Computed values

SevenNet-0 (machine-learned potential) predicts that Co₂TiAl (P4/mmm) has a unit cell volume of 49.39 Å³, a number of atoms in the cell of 4 and a volume per atom of 12.35 Å³.
r²SCAN+D3(BJ) gives Ti₃Se₄Te₂ (P6̄m2) a unit cell volume of 220.4 Å³, a number of atoms in the cell of 9 and a volume per atom of 24.49 Å³.
r2SCAN meta-GGA predicts that UTc₂Sn (Fm3̄m) has a unit cell volume of 291.0 Å³ and a number of formula units Z of 4.
PBE0 gives monoclinic HfO₂ a unit cell volume of 138.7 Å³ and a number of atoms in the cell of 12.
r2SCAN meta-GGA gives Y₄PtTe₃ (Pm3̄m) a unit cell volume (8 atoms) of 225.0 Å³.
HSE06+D3 predicts that ZnC₂Se₂O₆F₆ (R3̄) has a unit cell volume (hexagonal axes) of 731.3 Å³ and a number of atoms in the cell of 51.
r2SCAN meta-GGA predicts that In₃Ga₂As₂Bi₃ (R3m) has a unit cell volume (hexagonal axes, Z = 3) of 954.9 Å³ and a volume per atom of 31.83 Å³.
r²SCAN+U predicts that Sr₃Co₂O₆ (C2/m) has a unit cell volume of 299.6 Å³ and a number of formula units Z of 2.
r2SCAN meta-GGA gives Ti₃Pd₃GeSi₂ (P6̄2m) a unit cell volume of 136.0 Å³ and a number of atoms in the cell of 9.
PET-OMAD-S (machine-learned potential) gives rhombohedral KO₃I (R3m) a unit cell volume (hexagonal axes) of 253.2 Å³, a number of formula units Z of 3 and a volume per atom of 16.88 Å³.
r2SCAN meta-GGA predicts that Pb2SnF6 (P3) has a unit cell volume (9 atoms) of 148.6 Å³.
HSE06 hybrid DFT predicts that InGaAs2 (Pmc21) has a unit cell volume of 204.8 Å³, a number of formula units Z of 2 and a volume per atom of 25.60 Å³.